Simulation summary

1. Zr-Co compound Zr5Co [Cmmm, orthorhombic]: HSE06 unit cell volume (12 atoms) 249.3 Å³